Simulation summary

Compound  Symmetry  Method  Result
Hf2GeO6  P-31c  DFT (r2SCAN)  volume of the conventional unit cell (18 atoms) 203.6 Å³
PtTe (platinum telluride)  R3m  DFT (r2SCAN)  volume of the unit cell (hexagonal axes, 18 atoms) 406.5 Å³; volume per atom 22.58 Å³
Rb4Cl3F  Pm-3m  SevenNet-0 (machine-learned potential)  volume of the unit cell (8 atoms) 277.9 Å³; volume per atom 34.74 Å³
Hf2TaC3 (hafnium tantalum carbide)  P-3m1  SevenNet-l3i5 (machine-learned potential)  unit cell volume 72.55 Å³; number of atoms in the cell 6; volume per atom 12.09 Å³
V3O4 (vanadium oxide)  Imma  r2SCAN+U  unit cell volume 303.2 Å³; number of atoms in the cell 28
rock salt vanadium nitride  Fm-3m  MS2  cell volume 69.14 Å³; number of atoms in the cell 8
BaGaO3 (barium gallium oxide)  Pm-3m  TPSS  conventional cell volume (Z = 1) 64.69 Å³
half-Heusler TiPdSn  F-43m  DFT (r2SCAN)  unit cell volume (Z = 4) 235.6 Å³